Calculated properties

CsKInBi (R3m), at 1 GPa / MACE-MPA-0+D3(BJ) (machine-learned potential) / volume: 40.6 Å³ per atom